First-principles data

Crystal	Symmetry	System	Method	Net magnetic moment [μB/atom]
Ag5In2O6	P-31m	-	DFT-r2SCAN	0.0
lithium chromium iodide Li5CrI8	Cmmm, orthorhombic	-	r2SCAN+U+rVV10	0.2
potassium cobalt protactinium oxide K3Co2PaO6	C2/m, monoclinic	-	r2SCAN+U	0.5
SiSF8	R3m, rhombohedral	-	r2SCAN+rVV10	0.0
calcium rhodium cobalt phosphide CaRhCoP2	I-4m2, tetragonal	under 8 GPa pressure	DFT-PBEsol	0.0
intermetallic La8RhIr4	R-3m, rhombohedral	-	DFT-r2SCAN	0.0
zinc platinum oxide ZnPtO3	R3c, rhombohedral	-	r2SCAN+rVV10	0.0
cesium zirconium nitride CsZr5N6	P-3m1, trigonal	-	r2SCAN+rVV10	0.0
rubidium copper protactinium sulfide RbCuPaS3	Cmcm, orthorhombic	-	r2SCAN+rVV10	0.0
KAgUSe3	Cmcm	-	r2SCAN+rVV10	0.3
rubidium copper protactinium telluride Rb2Cu2PaTe4	C2/m, monoclinic	-	r2SCAN+rVV10	0.0
MnCsBr2Cl	P4/mmm, tetragonal	-	r2SCAN+U+rVV10	0.0
intermetallic Fe2Co	I4/mmm, tetragonal	under 16 GPa pressure	AM05	2.2
uranium palladium silicide UPd2Si2	I4/mmm, tetragonal	+3.6% equibiaxial strain in (001)	DFT-PBEsol	0.0
K2Co3O6	C2	-	r2SCAN+U	0.0
Tl2SrPuS4	P2/m	-	r2SCAN+rVV10	0.0